First-principles data

With r2SCAN, we obtain for Ag3 Au4 Ca2 (Fmmm) a mass density of 10.8 g/cc.